{"compound": "Pu2Br3F", "space_group": "C2/m", "method": "r²SCAN+rVV10", "DOS at EF with SOC [per eV per atom]": 0.74}
{"compound": "tetragonal HfPdPtZn", "space_group": "#119", "method": "DFT (r2SCAN)", "DOS at EF with SOC [per eV per atom]": 0.22}